According to r²SCAN, orthorhombic CuCa2GeSi2 (Fmmm) has an unscreened free-carrier plasma energy ħω_p of 2.09 eV, a lowest unscreened intraband plasma energy over electric-field directions of 1.63 eV, a lowest plasmon energy of 14.13 eV, a solar-weighted absorptance of an optically thick sample of 58 %, a visible transmittance T_vis at a film thickness of 10 nm of 25 % and a hyperbolic bandwidth of 0.00 eV. At the r²SCAN level, CaMg3Ir (P21/m) shows an unscreened free-carrier plasma energy ħω_p of 4.08 eV, a lowest unscreened intraband plasma energy over electric-field directions of 3.48 eV, a lowest plasmon energy of 9.01 eV, a −ε′/ε″ (633 nm) of 0.79, a solar-weighted absorptance of an optically thick sample of 32 % and a visible transmittance T_vis at a film thickness of 10 nm of 35 %. At the r²SCAN level, La2Zn7Ga (P-4m2) shows an unscreened free-carrier plasma energy ħω_p of 4.55 eV, a lowest unscreened intraband plasma energy over electric-field directions of 3.76 eV, a lowest plasmon energy of 12.83 eV, a −ε′/ε″ (633 nm) of 0.22, a solar-weighted absorptance of an optically thick sample of 37 % and a visible transmittance T_vis at a film thickness of 10 nm of 25 %. According to r²SCAN, hexagonal GaAuTi4N2 (P-6m2) has an unscreened free-carrier plasma energy ħω_p of 2.85 eV, a lowest unscreened intraband plasma energy over electric-field directions of 2.42 eV, a lowest plasmon energy of 14.80 eV, a −ε′/ε″ (633 nm) of 0.01, a solar-weighted absorptance of an optically thick sample of 42 % and a visible transmittance T_vis at a film thickness of 10 nm of 23 %. At the r²SCAN level, tetragonal Ga4MgLa5 (P4/mmm) shows an unscreened free-carrier plasma energy ħω_p of 2.74 eV, a lowest unscreened intraband plasma energy over electric-field directions of 2.12 eV, a lowest plasmon energy of 12.24 eV, a −ε′/ε″ (633 nm) of 0.17, a solar-weighted absorptance of an optically thick sample of 37 % and a visible transmittance T_vis at a film thickness of 10 nm of 19 %. According to r²SCAN, orthorhombic Pd3La2 (Cmce) has an unscreened free-carrier plasma energy ħω_p of 2.76 eV, a lowest unscreened intraband plasma energy over electric-field directions of 2.34 eV, a lowest plasmon energy of 10.05 eV, a solar-weighted absorptance of an optically thick sample of 47 %, a visible transmittance T_vis at a film thickness of 10 nm of 29 % and a hyperbolic bandwidth of 0.00 eV. At the r²SCAN level, hexagonal SnPt2Er (P6_3/mmc) shows an unscreened free-carrier plasma energy ħω_p of 4.85 eV, a lowest unscreened intraband plasma energy over electric-field directions of 3.21 eV, a lowest plasmon energy of 13.71 eV, a −ε′/ε″ (633 nm) of 0.33, a solar-weighted absorptance of an optically thick sample of 43 % and a visible transmittance T_vis at a film thickness of 10 nm of 43 %. According to r²SCAN, HfTa2Ru (Immm) has an unscreened free-carrier plasma energy ħω_p of 5.38 eV, a lowest unscreened intraband plasma energy over electric-field directions of 3.97 eV, a lowest plasmon energy of 21.29 eV, a solar-weighted absorptance of an optically thick sample of 41 %, a visible transmittance T_vis at a film thickness of 10 nm of 15 % and a hyperbolic bandwidth of 0.00 eV. According to r²SCAN, SrNiPdZn (R3m) has an unscreened free-carrier plasma energy ħω_p of 4.91 eV, a lowest unscreened intraband plasma energy over electric-field directions of 3.48 eV, a lowest plasmon energy of 6.27 eV, a −ε′/ε″ (633 nm) of 0.30, a solar-weighted absorptance of an optically thick sample of 41 % and a visible transmittance T_vis at a film thickness of 10 nm of 35 %. At the r2SCAN+rVV10 level, monoclinic Y6AsTe5 (C2/m) shows an unscreened free-carrier plasma energy ħω_p of 2.95 eV, a lowest unscreened intraband plasma energy over electric-field directions of 2.58 eV, a lowest plasmon energy of 16.07 eV, a −ε′/ε″ (633 nm) of 0.01, a solar-weighted absorptance of an optically thick sample of 54 % and a visible transmittance T_vis at a film thickness of 10 nm of 71 %. According to r²SCAN, monoclinic Pd4La3Si2 (C2/m) has an unscreened free-carrier plasma energy ħω_p of 2.97 eV, a lowest unscreened intraband plasma energy over electric-field directions of 1.71 eV, a lowest plasmon energy of 12.01 eV, a −ε′/ε″ (633 nm) of 0.42, a solar-weighted absorptance of an optically thick sample of 43 % and a visible transmittance T_vis at a film thickness of 10 nm of 38 %. According to r²SCAN, cubic Rh4Pd3SrO12 (Im-3) has an unscreened free-carrier plasma energy ħω_p of 1.57 eV, a solar-weighted absorptance of an optically thick sample of 65 %, a visible transmittance T_vis at a film thickness of 10 nm of 44 % and an avg. Im ε_inter for λ from 800 to 2500 nm of 7.4.